| formula | space group | theory | electronic mean free path λ at T = 300 K weighted by contribution to the current [nm] | absolute spin polarisation of the current [%] |
|---|---|---|---|---|
| GdCuAs2 | P4/nmm, #129 | DFT (PBEsol) | 9.1 | 0.0 |